With DFT-r2SCAN, we obtain for Al2MgRh3 in #123 a L* of 77, a color coordinate a* of 0.00, a colour coordinate b* of 3 and a C* of 3.

With DFT-r2SCAN, we obtain for CaGaPdY in #38 a L* of 81, a color coordinate a* of -3, a colour coordinate b* of 6 and a C* of 6.

Calculations on Nd3Pt2 in R-3 with DFT-r2SCAN yield a L* of 79, a color coordinate a* of 1, a colour coordinate b* of 11 and a C* of 11.

With DFT-r2SCAN, we obtain for PdRh5Sn3 in #193 a L* of 78, a color coordinate a* of 2, a colour coordinate b* of 7 and a C* of 8.

Calculations on BrClOPa in #160 with r2SCAN+rVV10 yield a L* of 40, a color coordinate a* of -2, a colour coordinate b* of -9 and a C* of 9.

Calculations on Co3Ir in #139 with DFT-r2SCAN yield a L* of 83, a color coordinate a* of -1, a colour coordinate b* of 2 and a C* of 3.

With DFT-r2SCAN, we obtain for Y3Pd5Si in Imma a L* of 75, a color coordinate a* of 2, a colour coordinate b* of 6 and a C* of 7.

With r2SCAN+U, we obtain for FeHfO6Sr2 in #225 a L* of 29, a color coordinate a* of 4, a colour coordinate b* of -18 and a C* of 18.

With DFT-r2SCAN, we obtain for Al4Cu8Zn in #25 a L* of 85, a color coordinate a* of 3, a colour coordinate b* of 2 and a C* of 4.

Calculations on AlCCoFe2 in #123 with DFT-r2SCAN yield a L* of 70, a color coordinate a* of 2, a colour coordinate b* of 1 and a C* of 2.

Calculations on As2Hf3P2Zr in #156 with DFT-r2SCAN yield a L* of 74, a color coordinate a* of -1, a colour coordinate b* of 3 and a C* of 3.

Calculations on MgRhZr in #62 with DFT-r2SCAN yield a L* of 78, a color coordinate a* of 0.00, a colour coordinate b* of 2 and a C* of 2.

With DFT-r2SCAN, we obtain for AlCuFe2 in #139 a L* of 80, a color coordinate a* of 1, a colour coordinate b* of 6 and a C* of 6.

With DFT-r2SCAN, we obtain for P4Sn in #14 a L* of 73, a color coordinate a* of 0.00, a colour coordinate b* of 2 and a C* of 2.

With DFT-r2SCAN, we obtain for Ag9Pd2Sr3 in #71 a L* of 78, a color coordinate a* of 5, a colour coordinate b* of 6 and a C* of 8.

With DFT-r2SCAN, we obtain for Al2CuNi3 in #65 a L* of 79, a color coordinate a* of 1, a colour coordinate b* of 12 and a C* of 12.

With DFT-r2SCAN, we obtain for CaAu6Ge2 in P4/mmm a L* of 82, a color coordinate a* of 2, a colour coordinate b* of 2 and a C* of 3.

Calculations on Y3PdAl2 in P4/mmm with DFT-r2SCAN yield a L* of 80, a color coordinate a* of -1, a colour coordinate b* of 4 and a C* of 4.

Calculations on Au2GaSc3 in #123 with DFT-r2SCAN yield a L* of 75, a color coordinate a* of 2, a colour coordinate b* of 6 and a C* of 6.

Calculations on BiLa12Ni6 in #204 with DFT-r2SCAN yield a L* of 77, a color coordinate a* of 1, a colour coordinate b* of 2 and a C* of 3.

With r2SCAN+rVV10, we obtain for BiMgZn in #12 a L* of 80, a color coordinate a* of 1, a colour coordinate b* of -4 and a C* of 4.

Calculations on As2S3Sc6Te in #12 with DFT-r2SCAN yield a L* of 60, a color coordinate a* of -1, a colour coordinate b* of 1 and a C* of 1.

Calculations on Ag3Al4La2Zn in #115 with DFT-r2SCAN yield a L* of 78, a color coordinate a* of -1, a colour coordinate b* of 2 and a C* of 2.

With DFT-r2SCAN, we obtain for AlMg4Sr5 in #123 a L* of 82, a color coordinate a* of -6, a colour coordinate b* of 2 and a C* of 7.

Calculations on Ag3AlMg4 in #123 with DFT-r2SCAN yield a L* of 93, a color coordinate a* of -1, a colour coordinate b* of 2 and a C* of 2.

Calculations on BiSr in #194 with r2SCAN+rVV10 yield a L* of 69, a color coordinate a* of -4, a colour coordinate b* of -5 and a C* of 6.

Calculations on Ag6Au5Cu in #71 with DFT-r2SCAN yield a L* of 92, a color coordinate a* of 0.00, a colour coordinate b* of 30 and a C* of 30.

With DFT-r2SCAN, we obtain for Ti4Co3Rh in R-3m a L* of 76, a color coordinate a* of 0.00, a colour coordinate b* of -3 and a C* of 4.

Calculations on GeNi2Sc in #194 with DFT-r2SCAN yield a L* of 71, a color coordinate a* of 0.00, a colour coordinate b* of 2 and a C* of 2.

With DFT-r2SCAN, we obtain for AlAsCa in #62 a L* of 69, a color coordinate a* of 0.00, a colour coordinate b* of -4 and a C* of 4.

With DFT-r2SCAN, we obtain for Al6Cu2Ni in #71 a L* of 65, a color coordinate a* of 36, a colour coordinate b* of -16 and a C* of 40.

With DFT-r2SCAN, we obtain for IrLa2Pd in #38 a L* of 79, a color coordinate a* of 0.00, a colour coordinate b* of 2 and a C* of 2.